{"formula": "ZrHfN2O", "sg": "I4mm, no. 107", "xc": "HSE06", "computed smallest direct gap [eV]": 3.219, "shear modulus (Hill average) [GPa]": 46.11, "Young's modulus (Hill average) [GPa]": 126.8, "elastic constant C11 [GPa]": 212.8, "elastic constant C12 [GPa]": 139.1, "elastic constant C13 [GPa]": 132.5}
{"formula": "SnHgAg2S4", "sg": "I-42m, no. 121", "case": "+1% uniaxial strain along [001]", "experiment": "unstrained SnHgAg2S4 (wurtzite-stannite, Pmn21): band gap = 1.32 eV", "xc": "PBEsol", "computed band gap [eV]": 0.00}
{"formula": "AlGaLi2O4", "sg": "Pmn21, no. 31", "xc": "r2SCAN", "computed least direct gap [eV]": 4.57}
{"formula": "In4Y3", "sg": "R-3, no. 148", "xc": "r2SCAN", "absorption of a small sphere in water (400 to 700 nm) [μm²/μm³]": 17, "absorption of a small sphere in water (700 to 1350 nm) [μm²/μm³]": 5.3}
{"formula": "FeReP", "sg": "Pnma, no. 62", "xc": "r2SCAN", "colour CIELAB (L*)": 81, "colour CIELAB (a*)": -1, "colour CIELAB (b*)": 5, "colour CIELAB (C*)": 5}
{"formula": "AlBa3O3NHF", "sg": "Cmce, no. 64", "xc": "G0W0 from r2SCAN", "computed band gap by G0W0 [eV]": 5.70}
{"formula": "lanthanum zirconium oxide", "sg": "C2/m, no. 12", "case": "Al replacing Zr", "xc": "r2SCAN with HSE06 band edges", "remark": "further charges may be stable", "transition level above valence band (+2/+1) [eV]": 0.83, "transition level below conduction band (+2/+1) [eV]": 4.81}
{"formula": "Mg3SeO6", "sg": "R-3, no. 148", "case": "at 300 K", "xc": "r2SCAN", "frequency below which heat is carried in 100 nm grains (50%) [cm-1]": 121, "frequency below which heat is carried in 100 nm grains (90%) [cm-1]": 223}
{"formula": "SnMnFe2", "sg": "I4mm, no. 107", "xc": "r2SCAN", "absorption of a small sphere in water (400 to 700 nm) [μm²/μm³]": 13, "absorption of a small sphere in water (700 to 1350 nm) [μm²/μm³]": 4.5}
{"formula": "In2IrCo3Hf2", "sg": "Pn-3m, no. 224", "xc": "r2SCAN", "net moment [μB per atom]": 0.00}
{"formula": "Hg3GeTe2F6", "sg": "P-3m1, no. 164", "xc": "r2SCAN+SOC", "valence spin splitting [meV]": 0.00, "valence spin splitting coefficient α [eV Å]": 0.00, "conduction spin splitting [meV]": 0.00, "conduction spin splitting coefficient α [eV Å]": 0.00}
{"formula": "SrTi2Nb2O6", "sg": "P4/mmm", "xc": "r2SCAN+U", "permittivity at 633 nm (ε1)": 6.2, "permittivity at 633 nm (ε2)": 12}